DFT results

Calculations on MnCoRuGe (F-43m) with r2SCAN yield a log moment slope with log volume of 0.79 and a hydrostatic bulk modulus of 196 GPa.
Calculations on GaBa$_{4}$Si$_{3}$ (Pmm2, orthorhombic) with r2SCAN yield a log moment slope with log volume of -1.97 and a hydrostatic bulk modulus of 30.7 GPa.
Calculations on Sn$_{2}$Ta$_{5}$Ti (P$\bar{4}$m2, tetragonal) with r2SCAN yield a log moment slope with log volume of 8.03 and a hydrostatic bulk modulus of 174 GPa.
With r2SCAN+U, we obtain for Cr$_{4}$Cu$_{3}$SrO$_{12}$ (Im$\bar{3}$, cubic) a log moment slope with log volume of 0.55 and a hydrostatic bulk modulus of 221 GPa.